## purple bronze TlMo₆O₁₇
DFT (r2SCAN) results
total magnetic moment: 0.00 μB/formula unit

## cubic FeNi (#221)
DFT (r2SCAN) results
net magnetic moment: 3.81 μB per formula unit

## Tl2ZnCl8 (C2/m)
r²SCAN+rVV10 results
magnetic moment: 0.00 μB/formula unit

## tetragonal Li₂BaGeS₄ (#121)
DFT (r2SCAN) results
total magnetic moment per formula unit: 0.00 μB

## orthorhombic MoIn₂SbO₈ (#65)
M06-SX results
remark: not the ground state
net magnetic moment: 1.00 μB/formula unit

## cubic Nb₃As (#223)
r²SCAN+rVV10 results
total magnetic moment per formula unit: 0.00 μB

## hexagonal TbYCl₆ (#174)
vdW-DF-cx results
remark: 4f moments left out
net magnetic moment: 0.00 μB per formula unit

## orthorhombic Ni₂Al₂O₅ (#51)
r²SCAN+U results
total magnetic moment: 0.00 μB/formula unit

## triclinic V₄Al₆O₁₅ (#1)
DFT (r2SCAN) results
total spin moment per formula unit: 0.00 μB

## triclinic Ni₃Pd₂Ag (#2)
DFT (r2SCAN) results
remark: the magnetic order is undecided
magnetic moment per formula unit: 2.42 μB

## trigonal Ti₂Os (#164)
r²SCANh results
net moment: 0.10 μB/formula unit

## rhombohedral NaGaO₂ (#166)
r²SCAN+rVV10 results
net magnetic moment: 0.00 μB/formula unit